[PET-OMat-S (machine-learned potential)] BeHg2Zn2Te5 (space group R3m): unit-cell volume (hexagonal axes, Z = 3) = 929.8 Å³
[SCAN] wurtzite BeO (space group P63mc): unit-cell volume = 27.32 Å³, number of formula units Z = 2
[DFT-PBEsol] Sc3MnCu2Pb3 (space group Amm2): unit-cell volume = 356.6 Å³, number of atoms in the cell = 18
[DFT-PBE] BaTe3 (space group P63/mmc): unit-cell volume (Z = 2) = 271.8 Å³
[r2SCAN+rVV10] MgAl2GeN4 (space group I-42m): unit-cell volume (Z = 2) = 175.8 Å³, volume per atom = 10.99 Å³
[DFT (r2SCAN)] Ti2Ir5ZnB2 (space group P4/mbm): unit-cell volume = 255.0 Å³, number of atoms in the cell = 20
[GFN1-xTB (tight binding)] AgCu2I4 (space group I-4): unit-cell volume (Z = 2) = 458.9 Å³
[DFT-PBE] Nb4C3N2 (space group C2/m): unit-cell volume (Z = 2) = 228.2 Å³
[DFT (r2SCAN)] Cs2S2 (space group Immm): unit-cell volume = 344.5 Å³, number of formula units Z = 2
[r2SCAN+U] Mn2NbO6 (space group P42nm): unit-cell volume = 189.5 Å³, number of formula units Z = 2
[rev-vdW-DF2] WS3 (space group P4/nmm): unit-cell volume (Z = 2) = 233.6 Å³, volume per atom = 29.20 Å³
[DFT (r2SCAN)] CaAgGa (space group P-6m2): unit-cell volume (Z = 1) = 66.63 Å³